First-principles data

formula	space group	case	functional	remark	result
4H-SiC	-	defect pair of a P atom occupying a C lattice site and N at an interstitial site	HSE06	-	total magnetization for charge state q = +2 0 μ_B; total magnetization for charge state q = 0 0 μ_B
baddeleyite (ZrO2)	-	Al atom occupying a Zr lattice site	HSE06	-	total magnetization for charge state q = 0 1 μ_B; total magnetization for charge state q = -1 0 μ_B
o-HfO2	Pca2_1, orthorhombic	defect pair of a Si atom occupying a Hf lattice site and a Zr atom occupying a Hf lattice site	HSE06	-	total magnetization for charge state q = +1 1 μ_B; total magnetization for charge state q = 0 0 μ_B; total magnetization for charge state q = -1 1 μ_B; total magnetization for charge state q = -2 0 μ_B
InGaZnO4	P2/m, monoclinic	defect pair of a N atom occupying an O lattice site and H at an interstitial site, ordered alloy phase	HSE06	N_O–H_i(+5) may not be converged	total magnetization for charge state q = +5 1 μ_B
2H-MoS2	-	defect pair of an O atom occupying a S lattice site and a W atom occupying a Mo lattice site	HSE06	-	total magnetization for charge state q = 0 0 μ_B
cubic diamond (C)	-	defect pair of P on a lattice site and Sn on a lattice site	HSE06	-	total magnetization for charge state q = +1 0 μ_B
HfZrO4	Pc, monoclinic	defect pair of a Sr atom occupying a Hf lattice site and H at an interstitial site, ordered alloy phase	HSE06	-	total magnetization for charge state q = -1 0 μ_B; total magnetization for charge state q = -3 0 μ_B